First-principles data

Calculations on SrMnIrP2 (space group I-4m2) with r2SCAN yield an E_hull of 98 meV per atom, a cohesive energy of the solid of 4.70 eV atom⁻¹, an electronic density of states at the Fermi level N(E_F) of 0.28 per eV per atom, an unrenormalised electronic heat capacity coefficient of 3.30 mJ/(mol K²), a density of 7.10 g/cm³ and a formation energy with SOC of -0.911 eV atom⁻¹.

Calculations on GdSO4Cl (space group P21/c, No. 14) with r2SCAN yield a heat capacity C_v at 50 K of 30.1 J/(mol K), a heat capacity C_v at 100 K of 66.5 J/(mol K), a heat capacity C_v at 200 K of 102.9 J/(mol K), a heat capacity C_v at 298 K of 123.2 J/(mol K), a heat capacity C_v at 600 K of 153.3 J/(mol K) and a heat capacity C_v at 1000 K of 165.9 J/(mol K).

Calculations on Pd2BaSi (space group R-3m, No. 166) with PBEsol+DMFT yield a Sommerfeld coefficient of 5.256 mJ/(mol K²).

Calculations on MgCaGe (space group Pnma, No. 62) with PET-OMAD-S (machine-learned potential) yield a frequency of the lowest Γ-point optical mode (negative values denote imaginary frequencies) of 91.02 cm^-1, a mean coefficient of linear thermal expansion at T = 300 K of 17.97 ppm/K, a Gruneisen gamma at 300 K of 1.467, a constant-pressure heat capacity at 300 K of 72.18 J/(mol K) and an entropy (298.15 K) of 97.47 J/(mol K).

With r2SCAN, we obtain for GaNi16La2 (space group R3m, No. 160) an E_hull of 36 meV per atom, a cohesive energy of the solid of 4.65 eV atom⁻¹, an electronic density of states at the Fermi level N(E_F) of 1.03 per eV per atom, an unrenormalised electronic heat capacity coefficient of 46.0 mJ/(mol K²) and a density of 8.73 g/cm³.

With r2SCAN, we obtain for Co3Mg3Si8 (space group F-43m, No. 216) an E_hull of 96 meV per atom, a cohesive energy of the solid of 4.27 eV atom⁻¹, an electronic density of states at the Fermi level N(E_F) of 0.40 per eV per atom, an unrenormalised electronic heat capacity coefficient of 13.2 mJ/(mol K²) and a density of 3.92 g/cm³.

With r2SCAN+rVV10, we obtain for Zr2AsS2 (space group R-3m) an E_hull of 78 meV per atom, a cohesive energy of the solid of 5.81 eV atom⁻¹, an electronic density of states at the Fermi level N(E_F) of 0.42 per eV per atom, an unrenormalised electronic heat capacity coefficient of 4.95 mJ/(mol K²) and a density of 4.89 g/cm³.

With PBEsol+DMFT, we obtain for SnNi5P (space group P4/mmm, No. 123) a Sommerfeld coefficient of 14.749 mJ/(mol K²).